DFT results

We ran PBEsol on ReSnTe₄ (P2/m, No. 10) and found that its unit cell volume (6 atoms) is 163.0 Å³.

We ran PET-OMAD-S+D3(BJ) (machine-learned potential) on AsRhTi (F4̄3m, No. 216) and found that its unit cell volume (12 atoms) is 192.0 Å³.

When Cd₅SSe₃Te (R3m, No. 160) is calculated with HSE06, the unit cell volume (hexagonal axes) is 883.6 Å³ and the number of formula units Z is 3.

When GeNi₂Si (Pmc2₁, No. 26) is calculated with PBEsol, the unit cell volume is 99.78 Å³ and the number of formula units Z is 2.

We ran PET-MAD-S 1.6 (machine-learned potential) on ordered Hf₀.₅Ti₀.₅TaGe (I4mm, No. 107) and found that its unit cell volume is 211.9 Å³, its number of atoms in the cell is 12 and its volume per atom is 17.66 Å³.

We ran r2SCAN+D4 on C40 Si₂Ta and found that its unit cell volume (9 atoms) is 128.7 Å³.

When SSe₂Zr (Pnma, No. 62) is calculated with r2SCAN, the unit cell volume (Z = 4) is 378.4 Å³.

We ran PBEsol on Ag₂Cu₂InSc₂Sn (P4̄m2, No. 115) and found that its unit cell volume (8 atoms) is 138.6 Å³.